{"compound": "Yb2Co(SO4)2(TeO3)2", "space_group": "P-1", "method": "r2SCAN+U", "total magnetic moment per atom [μB/atom]": 0.0}
{"compound": "RbIn2TiCl6", "space_group": "#146", "system": "+0.75% biaxial strain in the (0001) plane", "method": "DFT-r2SCAN", "total magnetic moment per atom [μB/atom]": 0.1}
{"compound": "Sc4PdZn", "space_group": "#123", "method": "DFT-r2SCAN", "total magnetic moment per atom [μB/atom]": 0.0}
{"compound": "GeNbSbO5", "space_group": "Cmcm", "method": "r2SCAN+rVV10", "total magnetic moment per atom [μB/atom]": 0.0}
{"compound": "FeZn6", "space_group": "Fm-3m", "system": "+3% biaxial strain in the (111) plane", "method": "DFT-r2SCAN", "total magnetic moment per atom [μB/atom]": 0.2}
{"compound": "Ni6PtGe", "space_group": "#123", "method": "DFT-r2SCAN", "total magnetic moment per atom [μB/atom]": 0.4}
{"compound": "TiTaNbW", "space_group": "#35", "method": "DFT-r2SCAN", "total magnetic moment per atom [μB/atom]": 0.0}
{"compound": "iron digermanide (FeGe2)", "space_group": "#123", "method": "DFT-r2SCAN", "total magnetic moment per atom [μB/atom]": 0.6}
{"compound": "Mn5SnCl12", "space_group": "#12", "method": "r2SCAN+U+rVV10", "total magnetic moment per atom [μB/atom]": 0.3}
{"compound": "Fe2CoGaC", "space_group": "#12", "method": "DFT-r2SCAN", "total magnetic moment per atom [μB/atom]": 0.0}
{"compound": "TbNiGe", "space_group": "#62", "method": "DFT-r2SCAN", "remark": "4f moments left out", "total magnetic moment per atom [μB/atom]": 0.0}
{"compound": "Na2Ce2CrS6", "space_group": "#12", "method": "DFT-r2SCAN", "total magnetic moment per atom [μB/atom]": 0.4}